{"compound": "Zn4Ag4Bi3Sb", "space_group": "I4mm", "method": "GGA-PBEsol", "density [g/cm³]": 9.764, "mean distance to the nearest neighbour [Å]": 2.789, "lattice constant a [Å]": 5.914, "lattice constant c [Å]": 14.02, "mean distance from the Zn site to its 9 nearest neighbours [Å]": 2.877}
{"compound": "ZnPd₂Nb", "space_group": "I4/mmm", "method": "GGA-PBEsol", "density [g/cm³]": 10.39, "mean distance to the nearest neighbour [Å]": 2.752, "lattice constant a [Å]": 3.914, "lattice constant c [Å]": 7.741, "mean distance from the Nb site to its 12 nearest neighbours [Å]": 2.758}
{"compound": "Zr₅O₂N", "space_group": "C2/c", "method": "r²SCAN", "density [g/cm³]": 6.94, "energy above competing phases [meV/atom]": 51, "cohesive energy [eV/atom]": 6.80, "states at Fermi level [per eV per atom]": 0.43}
{"compound": "SnPdBaS₄", "space_group": "I4/mcm", "method": "r²SCAN", "density [g/cm³]": 4.17, "energy above competing phases [meV/atom]": 56, "cohesive energy [eV/atom]": 4.06}
{"compound": "ordered SrSe₀.₅Te₀.₅", "space_group": "P4/mmm", "method": "r²SCAN", "density [g/cm³]": 4.594, "mean distance to the nearest neighbour [Å]": 3.255, "lattice constant a [Å]": 4.604, "lattice constant c [Å]": 6.511, "shortest distance from Sr to another atom [Å]": 3.255}
{"compound": "amorphous SiO₂–Al₂O₃–ZrO₂ (59.4 mol% SiO₂, 14.3 mol% Al₂O₃, 26.3 mol% ZrO₂)", "method": "r²SCAN+rVV10", "remark": "a learned potential made the glass", "density [g/cm³]": 3.09}
{"compound": "Ta3AsP2", "space_group": "Fdd2", "method": "r²SCAN", "density [g/cm³]": 11.57, "mean distance to the nearest neighbour [Å]": 2.540, "lattice constant a [Å]": 4.758, "lattice constant b [Å]": 14.27, "lattice constant c [Å]": 11.50, "mean distance from Ta to its 6 nearest neighbours [Å]": 2.560}
{"compound": "ZnNdAsO", "space_group": "P4/nmm", "method": "r²SCAN", "density [g/cm³]": 6.78, "energy above competing phases [meV/atom]": -92}
{"compound": "sodium calcium sulfate (Na₂Ca(SO₄)₂)", "space_group": "C2/c", "experimental value": "density = 2.85 g/cm³ (glauberite, 293 K)", "method": "r²SCAN", "density [g/cm³]": 2.82, "energy above competing phases [meV/atom]": 0, "cohesive energy [eV/atom]": 4.69}
{"compound": "In₄Rh₅Li", "space_group": "C2/m", "method": "r²SCAN", "density [g/cm³]": 10.27, "energy above competing phases [meV/atom]": -7, "cohesive energy [eV/atom]": 4.33, "states at Fermi level [per eV per atom]": 0.29}
{"compound": "Al₅Au₃Y₂", "space_group": "Ibam", "method": "r²SCAN", "density [g/cm³]": 7.75, "energy above competing phases [meV/atom]": 7, "cohesive energy [eV/atom]": 4.38, "states at Fermi level [per eV per atom]": 0.36}
{"compound": "SnFeSe₃", "space_group": "P1̄", "method": "r²SCAN+rVV10", "density [g/cm³]": 5.58, "energy above competing phases [meV/atom]": 17, "cohesive energy [eV/atom]": 3.71, "states at Fermi level [per eV per atom]": 0.08}
{"compound": "amorphous Al₀.₇Hf₀.₁₃Si₀.₀₉La₀.₀₈O₁.₄₅N₀.₁₁", "method": "r²SCAN+rVV10", "remark": "a learned potential made the glass", "density [g/cm³]": 4.41}
{"compound": "312 MAX phase Ti₃GeC₂", "experimental value": "density = 5.55 g/cm³", "method": "r²SCAN", "density [g/cm³]": 5.42, "energy above competing phases [meV/atom]": -9, "cohesive energy [eV/atom]": 6.48, "states at Fermi level [per eV per atom]": 0.33}
{"compound": "BiCdEuK₂Sb", "space_group": "I2₁2₁2₁", "method": "GGA-PBEsol", "density [g/cm³]": 5.250, "mean distance to the nearest neighbour [Å]": 3.271, "lattice constant a [Å]": 7.086, "lattice constant b [Å]": 7.091, "lattice constant c [Å]": 16.95, "mean distance from the Eu site to its 12 nearest neighbours [Å]": 3.520}
{"compound": "RbNaHgSnTe4", "space_group": "C2", "method": "r²SCAN", "density [g/cm³]": 5.00, "cohesive energy [eV/atom]": 2.44}
{"compound": "WC-type VN", "space_group": "P-6m2", "experimental value": "VN (NaCl type, Fm-3m): density = 6.102 g/cm³ (X-ray density), cohesive energy = 6.34 eV per atom", "method": "r²SCAN", "density [g/cm³]": 6.35, "energy above competing phases [meV/atom]": -187, "cohesive energy [eV/atom]": 6.07, "states at Fermi level [per eV per atom]": 0.10}
{"compound": "BiSn₃Pt₄Ba₂", "space_group": "P4̄m2", "method": "r²SCAN", "density [g/cm³]": 10.8}
{"compound": "Yb₂BaSi₃O₁₀", "space_group": "P2₁/m", "method": "r²SCAN", "density [g/cm³]": 5.69}
{"compound": "amorphous SiO₂–CaO–P₂O₅ (56 mol% SiO₂, 34.1 mol% CaO, 9.9 mol% P₂O₅)", "method": "r²SCAN+rVV10", "remark": "a learned potential made the glass", "density [g/cm³]": 2.59}
{"compound": "Ni₅Cu₃Ru", "space_group": "Imm2", "method": "r²SCAN", "density [g/cm³]": 9.575, "mean distance to the nearest neighbour [Å]": 2.473, "lattice constant a [Å]": 3.574, "lattice constant b [Å]": 7.536, "lattice constant c [Å]": 7.538, "mean distance from Ni to its 12 nearest neighbours [Å]": 2.513}
{"compound": "Ni₈MoCr", "space_group": "P4/m", "method": "r²SCAN", "density [g/cm³]": 9.396, "mean distance to the nearest neighbour [Å]": 2.462, "lattice constant a [Å]": 5.596, "lattice constant c [Å]": 3.485, "mean distance from Cr to its 12 nearest neighbours [Å]": 2.464, "mean distance from Mo to its 12 nearest neighbours [Å]": 2.513}
{"compound": "amorphous Zr₃₆Cu₂₉Y₂₄B₁₁ (at.%)", "method": "r²SCAN", "remark": "a learned potential made the glass", "density [g/cm³]": 6.122, "mean coordination": 11.693, "mean bond length [Å]": 3.022, "formation energy [eV/atom]": -0.075}
{"compound": "amorphous Ta₂O₅–Al₂O₃–BaO (50.9 mol% Ta₂O₅, 21.6 mol% Al₂O₃, 27.6 mol% BaO)", "method": "r²SCAN+rVV10", "remark": "a learned potential made the glass", "density [g/cm³]": 6.539, "Young's modulus [GPa]": 87.865, "mean coordination of the cations": 5.765, "mean bond length [Å]": 2.127, "formation energy [eV/atom]": -3.146}
{"compound": "amorphous SiO₂–MgO (87 mol% SiO₂, 13 mol% MgO)", "method": "r²SCAN+rVV10", "remark": "a learned potential made the glass; the cells have voids", "density [g/cm³]": 2.27}
{"compound": "BeCu₇Pt₁₄Lu₆", "space_group": "P1̄", "method": "r²SCAN", "density [g/cm³]": 16.12, "energy above competing phases [meV/atom]": 47, "cohesive energy [eV/atom]": 5.72, "states at Fermi level [per eV per atom]": 0.13}
{"compound": "IrFe₅Si₂", "space_group": "P4̄m2", "method": "r²SCAN", "density [g/cm³]": 9.40}
{"compound": "Ti₄ScC₄O", "space_group": "I4/mmm", "method": "r²SCAN", "density [g/cm³]": 4.80, "energy above competing phases [meV/atom]": -7, "cohesive energy [eV/atom]": 7.07, "states at Fermi level [per eV per atom]": 0.18}
{"compound": "Rb₂LiN", "space_group": "P4̄m2", "method": "r²SCAN+D3(BJ)", "density [g/cm³]": 2.929, "mean distance to the nearest neighbour [Å]": 2.651, "lattice constant a [Å]": 3.407, "lattice constant c [Å]": 9.372, "mean distance from the Rb site to its first shell of neighbours [Å]": 2.892}
{"compound": "amorphous As25Ge7Sb6Te62", "method": "r²SCAN+rVV10", "remark": "a learned potential made the glass", "density [g/cm³]": 5.47}
{"compound": "CuNb2O6", "space_group": "Immm", "experimental value": "CuNb2O6 (phase not stated): density = 5.6 g/cm³", "method": "r²SCAN+U", "density [g/cm³]": 5.38}
{"compound": "MoV₁₀", "space_group": "C2/m", "method": "r²SCAN", "density [g/cm³]": 6.73}